We ran DFT (r2SCAN) on the (110) surface of Ti2Rh (I4/mmm) (10.7 Å film) and found that its work function is 4.18 eV. When Sr₂NiAuN (#123) is calculated with DFT (r2SCAN), the plasma frequency is 3.31 eV, the rms Fermi velocity is 4.40 ×10⁵ m/s, the resistivity times mean free path is 21.2 ×10⁻¹⁶ Ω m², the lowest plasma frequency is 2.82 eV, the highest plasma frequency is 4.13 eV and the resistivity times mean free path along best axis is 12.6 ×10⁻¹⁶ Ω m². When a-ZrO₂-SiO₂-TiO₂ (23 mol% SiO₂ and 19 mol% TiO₂, balance ZrO₂) is calculated with r²SCAN+rVV10 (remark: a learned potential made the glass), the electronic dielectric constant is 4.17 and the static dielectric constant is 17.6. When Y₂RuIrZn (#44) is calculated with DFT (r2SCAN), the width of hyperbolic range is 0.00 eV and the mean interband ε2 from 800 to 2500 nm is 33. When Rb₃Mn₂Br₂Cl₅ (#139) is calculated with r²SCAN+U+rVV10, the distance to the next valence band of its spin is 0.00 eV. We ran DFT (r2SCAN) on MgZr₁₂Al₃ (#229) and found that its volume is 21.3 Å³ per atom. We ran hybrid DFT (HSE06) on Cm2CBr2 (P-3m1) and found that its calculated band gap is 0.31 eV. We ran DFT (r2SCAN) on Hf₂MnAl₃ (#194) and found that its states at Fermi level with spin-orbit coupling is 0.46 per eV per atom and its cohesive energy with spin-orbit coupling is 4.83 eV/atom. We ran TPSSh on CaV₂O₆ (#12) (under uniaxial strain of -0.5% in the [001] direction) and found that its calculated band gap is 3.90 eV. We ran DFT (r2SCAN) on TiNi4Zn5 (P4/mmm) and found that its largest spin moment within a sphere is 0.80 μB. When RbTl₂MgF₅ (#71) is calculated with DFT (r2SCAN), the volume is 17.9 Å³ per atom. We ran r²SCAN+rVV10 on Cs₂NaBiBr₆ (#14) and found that its electron effective mass is 0.58 electron masses. We ran DFT (r2SCAN) on MgPb₂SnSeS₃ (#6) and found that its mean distance from S to its 6 nearest neighbours is 2.904 Å and its mean distance from Se to its 6 nearest neighbours is 2.964 Å. We ran r²SCAN+U on Ni₂V₄O₉ (#9) and found that its volume is 9.9 Å³ per atom. We ran DFT (r2SCAN) on Ca₃In₂O₆ (#26) (remark: signs depend on the cell's orientation) and found that its Pockels coefficient (r33) is -2.55 pm/V, its Pockels coefficient (r13) is -0.91 pm/V, its Pockels coefficient (r23) is -0.91 pm/V, its Pockels coefficient (r42) is -0.13 pm/V and its Pockels coefficient (r51) is -0.04 pm/V. When RhCuZn₂ (#123) is calculated with DFT (r2SCAN), the field gradient Vzz (Zn) is 4.96 ×10²¹ V/m², the field gradient's asymmetry (Zn) is 0.08, the quadrupole coupling size (Zn) is 14.6 MHz and the highest NQR line (Zn) is 4.38 MHz. We ran DFT (r2SCAN) on HfTeO₅ (#15) and found that its shear modulus is 114 GPa, its Young's modulus is 290 GPa, its Poisson ratio is 0.27, its density is 7.34 g/cm³, its hydrostatic bulk modulus is 209 GPa and its universal anisotropy index is 2.3. When Rb₃CrCl₆ (#167) is calculated with r²SCAN+U+rVV10, the highest phonon frequency is 332 cm-1, the highest longitudinal phonon frequency at gamma is 332 cm-1, the mean phonon frequency is 145 cm-1, the Debye temperature of the mean phonon frequency is 278 K, the widest phonon gap is 48 cm-1 and the zero point energy is 27.0 meV/atom. We ran DFT (r2SCAN) on Ba₃Pd₄Ge₂ (#12) and found that its states at the Fermi level per eV per atom of its element (Ba 5d) is 0.51, its states at the Fermi level per eV per atom of its element (Pd 4d) is 0.34, its states at the Fermi level per eV per atom of its element (Ge 4s) is 0.042 and its states at the Fermi level per eV per atom of its element (Ge 4p) is 0.93. We ran DFT (r2SCAN) on SrPd₂PtAs (#129) and found that its field gradient Vzz (Sr) is 1.59 ×10²¹ V/m², its field gradient's asymmetry (Sr) is 0.00, its quadrupole coupling size (Sr) is 11.8 MHz, its highest NQR line (Sr) is 1.96 MHz, its field gradient Vzz (As) is 1.72 ×10²¹ V/m² and its field gradient's asymmetry (As) is 0.00. We ran hybrid DFT (HSE06) on Li2O8IBr (I-4m2) and found that its calculated smallest direct gap is 4.586 eV. When WTeO₆ (#148) (at 300 kelvin) is calculated with DFT (r2SCAN), the lattice thermal conductivity (a) is 25 W/(m K), the lattice thermal conductivity (b) is 25 W/(m K) and the lattice thermal conductivity (c) is 34 W/(m K). We ran DFT (r2SCAN) on K10Ge(PO4)4 (P1) and found that its formation energy is -2.34 eV per atom. We ran DFT (r2SCAN) on a neutral Ni vacancy (VNi) (site 1 of 3) in RhNi₃Ge₄ (#6) (relative to the pure elements, supercell of 32 atoms) and found that its formation energy is 1.45 eV.